First-principles data

[GGA-PBEsol] LaPd2Sb2 (space group P4/nmm, no. 129), (100) slab, d_slab = 9.3 Å: surface formation energy = 0.88 J/m²
[r2SCAN+SOC] MgZn2S2Te (space group Imm2): computed E_gap = 1.64 eV
[r²SCAN] NiGe2 (space group Cmce, no. 64), (001) slab, Ge termination above 2 Ni: workfunction = 4.75 eV
[r²SCAN] Lu2Ta2O7Cl2 (space group C2/m, no. 12): average atomic basin volume of lutetium from Bader analysis = 12.2 Å^3, average atomic basin volume of tantalum from Bader analysis = 9.2 Å^3, average atomic basin volume of oxygen from Bader analysis = 12.6 Å^3, average atomic basin volume of chlorine from Bader analysis = 24.2 Å^3
[r²SCAN] CsRa2BiO5 (space group Immm, no. 71): energy separation ΔE to the next valence band = 0.08 eV
[r2SCAN with HSE06 band edges] Ca2NF (space group Fd-3m, no. 227), S at the F position (S_{F}), at the allowed chemical potentials that minimize its formation energy (remark: further charges may be stable): formation energy with the Fermi level at midgap = 0.88 eV
[r²SCAN] Hf4MnIr2 (space group R-3m): K_0 = 177 GPa
[r2SCAN+U] CaPd3V4O12 (space group R-3, no. 148): single-crystal elastic constant C15 = -3.0 GPa
[r2SCAN with HSE06 band edges] Zn8TeSe7 (space group F-43m), Se on Te's site, in the growth that favours it most (remark: Its formation energy is below zero at every Fermi level, so either the crystal takes up this defect in bulk, or a competing phase that would limit it isn't listed): formation energy at the VBM for charge state 0 = -0.25 eV
[HSE] LaCo (space group Cmcm): total magnetic moment per atom = 0.27 μB per atom
[HSE] Mg4Pt5Cu (space group P4/mmm, no. 123): computed E_gap = 0.00 eV
[r²SCAN] MgAg14Ga (space group Amm2, no. 38): avg. Bader charge (Mg) = 1.57 e, avg. Bader charge (Ag) = -0.11 e, avg. Bader charge (Ga) = -0.04 e
[r2SCAN+rVV10] BaSr5S6 (space group C2/m): mean onsite force constant of the barium atoms = 94 N/m, mean onsite force constant of the strontium atoms = 82 N/m, mean onsite force constant of the sulfur atoms = 78 N/m
[r2SCAN+rVV10 with HSE06 band edges] orthorhombic CsS (101)/rhombohedral GeTe (11-20) heterostructure: E_v(CsS) - E_v(GeTe) = -2.02 eV
[r2SCAN+U] MgNi(TeO3)2 (space group C2/c, no. 15): abs(m_spin) on Ni (SOC) = 1.70 μ_B
[r²SCAN] MgAg2Zn2 (space group C2/m, no. 12): EFG tensor eigenvalue V_zz for Mg = 0.84 ×10²¹ V/m², EFG asymmetry parameter η at the Mg site = 0.44, Mg NQCC (absolute value) = 4.05 MHz, max. NQR freq. (Mg) = 1.17 MHz, EFG tensor eigenvalue V_zz for Ag = -2.47 ×10²¹ V/m², EFG asymmetry parameter η at the Ag site = 0.63
[r2SCAN+U] 1:2 ordered perovskite Ba3CoNb2O9, (01-12) slab, half a layer of O termination above BaNbO, from the bulk band edges: valence band maximum below the vacuum level = 5.13 eV
[r²SCAN] La3AlSi2 (space group Pnma, no. 62): Néel temperature T_N = 98 K, T_ord (mean field) = 223 K, paramagnetic Curie temperature θ_p = 196 K, bandwidth of the spin-wave dispersion = 353 meV
[dielectric-dependent PBE0] amorphous Hf0.7P0.3O2.15 on GaN (remark: a learned potential made the glass): computed insulator band gap = 7.217 eV
[r2SCAN+rVV10] C10H7Br5O2 (space group Cc, no. 9): electron effective mass m* = 2.50 m_e
[r²SCAN] CuAlTeSe (space group I212121, no. 24), (110) slab, CuAlTe2 termination above CuAlSe2, from the bulk band edges: valence band maximum below the vacuum level = 5.21 eV
[r2SCAN+rVV10] Ba2AgGaN (space group P21/m, no. 11): average atomic basin volume of barium from Bader analysis = 29.5 Å^3, average atomic basin volume of silver from Bader analysis = 36.0 Å^3, average atomic basin volume of gallium from Bader analysis = 21.5 Å^3, average atomic basin volume of nitrogen from Bader analysis = 19.1 Å^3
[r²SCAN] tetragonal SiS2 (space group I-42d): EFG tensor eigenvalue V_zz for Si = 0.73 ×10²¹ V/m², EFG asymmetry parameter η at the Si site = 0.00, EFG tensor eigenvalue V_zz for S = -13.5 ×10²¹ V/m², EFG asymmetry parameter η at the S site = 0.88, S NQCC (absolute value) = 22.7 MHz, max. NQR freq. (S) = 12.8 MHz
[r²SCAN] BaGaSnH (space group P3m1, no. 156): Fröhlich coupling constant α for electrons = 0.093, electron-polaron binding energy E_b = 3.1 meV, polaron mass for electrons = 0.044 m_e, hole Fröhlich parameter α_h = 0.162, hole polaron binding energy = 5.5 meV, h⁺ polaron eff. mass = 0.19 m_e
[r2SCAN+rVV10 with HSE06 band edges] ZrO2 (−111) (baddeleyite structure)/Pd (111) interface: electron injection barrier = 2.11 eV
[optB86b-vdW] SrFe2As2 (space group I4/mmm): μ_spin(Fe) = 1.65 μ_B [observed: ordered moment 0.94 μB (for Fe)]
[r²SCAN] Nb2W3Mo2 (space group R-3m, no. 166), (10-17) slab, Nb2W3Mo2 termination above Nb2W3Mo2: workfunction = 4.59 eV
[WC] LiTiPdAl (space group F-43m): E_f = -0.59 eV per atom
[r2SCAN+rVV10 with HSE06 band edges] LaPO4 (010) (monazite structure)/Pt (111) interface: electron injection barrier = 4.52 eV
[r²SCAN] LaC6N9 (space group Cmcm, no. 63): computed E_gap = 4.11 eV
[r2SCAN with HSE06 band edges] GaN (10-10)/TiGe2 interface (remark: this method failed its lab check): electron injection barrier = 0.33 eV, hole injection barrier = 2.83 eV
[r²SCAN] AgCuF6 (space group R-3): computed E_gap = 0.00 eV